Within HSE06 + spin-orbit coupling, Hg0.0625Zn0.375Cd0.5625S0.1875Se0.8125/Hg0.5Cd0.5S0.6875Se0.3125 grown on InP(001) is found to have an electron barrier from the first layer into the second of -0.678 eV, a hole barrier from the first layer into the second of -0.035 eV, a calculated first layer's gap of 1.612 eV and a calculated second layer's gap of 0.899 eV.
BiGaO3/Ba0.5Sr0.5TiO3 grown on SrTiO3(001) was studied in a dielectric-dependent hybrid + spin-orbit coupling (remark: this method failed a lab check: barrier for electrons), where its electron barrier from the first layer into the second equals -0.415 eV.
Within HSE06 + spin-orbit coupling, Al0.625Ga0.375As0.0625Sb0.9375/GaSb grown on GaSb(001) is found to have an electron barrier from the first layer into the second of -0.424 eV, a hole barrier from the first layer into the second of -0.317 eV, a calculated first layer's gap of 1.330 eV and a calculated second layer's gap of 0.589 eV.
Within HSE06 + spin-orbit coupling, In0.0625Ga0.9375As0.6875Sb0.3125/AlAs0.75Sb0.25 on AlAs0.9375P0.0625(110) is found to have an electron barrier from the first layer into the second of -0.137 eV, a hole barrier from the first layer into the second of 0.572 eV, a calculated first layer's gap of 0.834 eV and a calculated second layer's gap of 1.27 eV.
Within a dielectric-dependent hybrid + spin-orbit coupling, SrSn0.75Ge0.25O3/CaZrO3 grown on SrTiO3(001) (remark: this method failed a lab check: barrier for electrons) is found to have an electron barrier from the first layer into the second of 2.270 eV.
BaTiO3/CaTiO3 grown on AgTa0.25Nb0.75O3(001) was studied in a dielectric-dependent hybrid + spin-orbit coupling (remark: this method failed a lab check: barrier for electrons), where its electron barrier from the first layer into the second equals 0.405 eV.
Within a dielectric-dependent hybrid + spin-orbit coupling, β-(Al0.75Ga0.25)2O3/β-AlGaO3 grown on β-AlGaO3(−201) is found to have an electron barrier from the first layer into the second of -0.396 eV, a calculated first layer's gap of 6.933 eV and a calculated second layer's gap of 6.335 eV.
InP/InGaP (87.5% In) grown on AlP0.4375Sb0.5625(001) was studied in HSE06 + spin-orbit coupling, where its electron barrier from the first layer into the second equals 0.011 eV, its hole barrier from the first layer into the second equals -0.006 eV, its calculated first layer's gap equals 1.392 eV and its calculated second layer's gap equals 1.397 eV.
Within HSE06 + spin-orbit coupling, AlAsSb (50% Sb)/AlAsSb (37.5% Sb) grown on InP(001) is found to have an electron barrier from the first layer into the second of -0.098 eV, a hole barrier from the first layer into the second of 0.054 eV, a calculated first layer's gap of 1.566 eV and a calculated second layer's gap of 1.523 eV.
MgSSe (81.25% Se)/InAsP (37.5% P) grown on Zn0.125Mg0.875Se(110) was studied in HSE06 + spin-orbit coupling (remark: this method failed a lab check: barrier for electrons), where its electron barrier from the first layer into the second equals -0.971 eV.
Within HSE06 + spin-orbit coupling, Si/SiGe (53.125% Ge) grown on Si0.90625Ge0.09375(001) is found to have an electron barrier from the first layer into the second of 0.244 eV, a hole barrier from the first layer into the second of -0.508 eV, a calculated first layer's gap of 1.067 eV and a calculated second layer's gap of 0.803 eV.
InGaAs (81.25% In)/AlAsSb (50% Sb) grown on InAs(001) was studied in HSE06 + spin-orbit coupling, where its electron barrier from the first layer into the second equals 1.03 eV, its hole barrier from the first layer into the second equals 0.0555 eV, its calculated first layer's gap equals 0.262 eV and its calculated second layer's gap equals 1.35 eV.